{"formula": "monoclinic PaPb2K3S6", "sg": "C2/m", "xc": "DFT-r2SCAN", "band gap E_g neglecting spin-orbit coupling (r2SCAN) [eV]": 1.85}
{"formula": "rhombohedral RhNb7", "sg": "R-3m", "xc": "DFT-r2SCAN", "real part ε_1 of the complex permittivity for 633 nm light": -12, "ε_2 at 633 nm": 30}